First-principles data

C<sub>11</sub>H<sub>14</sub>Cl<sub>2</sub>F<sub>4</sub>N<sub>2</sub>OOs (#2), 189Os Mössbauer spectrum by r2SCAN+rVV10 -> mean isomer shift against a source of ¹⁸⁹Ir 1.18 mm/s